Simulation summary

According to r2SCAN+rVV10, ThAgSn2 in I4/mmm has a net moment per formula unit of 0.00 μB. At the DFT-r2SCAN level, Y7Ni22 in Fm-3m shows a magnetic moment of 4.43 μB/formula unit. At the r2SCAN+U level, CsCaMoF5 in Pmmm shows a total spin moment of 0.00 μB/formula unit. According to r2SCAN+D4, Hf2CI2 in P-3m1 has a magnetic moment of 0.00 μB per formula unit. At the r2SCAN+U level, CsFe3O6 in P312 (remark: the magnetic order is undecided) shows a total magnetic moment of 3.0 μB per formula unit. According to optB88-vdW+U+SOC, MnSe in Cmc21 has a magnetic moment of 0.00 μB/formula unit. At the optB86b-vdW level, Te2SeI2 in R-3m shows a total magnetic moment per formula unit of 0.00 μB. At the r2SCAN+rVV10 level, Ti4S9 in R-3m shows a total spin moment of 0.00 μB per formula unit. According to DFT-HSE06, YCo3NiSn in P2/m (remark: another spin order may be lower) has a magnetic moment per formula unit of 6.67 μB. According to DFT-r2SCAN, Mn2Co2C in P4/mmm has a magnetic moment per formula unit of 4.27 μB. At the r2SCANh level, Mg3ZnO4 in Cmmm shows a total spin moment of 0.00 μB/formula unit. At the r2SCAN+rVV10 level, Sr3Zn2Sb4 in C2/m shows a total magnetic moment per formula unit of 0.00 μB. At the revPBE level, Rb4VS4 in P-43m (remark: another spin order may be lower) shows a magnetic moment of 1.00 μB/formula unit. According to HSEsol, Rb2Pb2O3 in I213 has a total magnetic moment of 0.00 μB per formula unit. At the r2SCAN+rVV10 level, Nb3Mo2 in P-3m1 shows a total spin moment per formula unit of 0.00 μB. At the DFT-PBEsol level, VMnN in I-4m2 (remark: another spin order may be lower) shows a net moment per formula unit of 1.4 μB. At the optB86b-vdW level, LiBiPoBr2 in R3m shows a net moment per formula unit of 0.00 μB. At the DFT-HSE06 level, strontium monohydrogen phosphate in P-1 shows a magnetic moment per formula unit of 0.00 μB. At the r2SCAN+rVV10 level, InAl4N5 in P21 shows a net magnetic moment of 0.00 μB per formula unit. At the DFT-r2SCAN level, KSbO3-type Bi3Ru3O11 shows a net moment per formula unit of 0.64 μB. According to DFT-PBE, Ag2Co7Sn2Bi in P3m1 (remark: another spin order may be lower) has a magnetic moment per formula unit of 7.43 μB. According to r2SCAN+rVV10, LaOsCl in P-3m1 has a net magnetic moment of 0.00 μB per formula unit. At the HSE12s level, strontium nickelate in Pm-3m (remark: doubtful) shows a total magnetic moment per formula unit of 0.00 μB. At the DFT-r2SCAN level, Li3Fe4CdO8 in C2/m (remark: another spin order may be lower) shows a total spin moment of 9.06 μB/formula unit.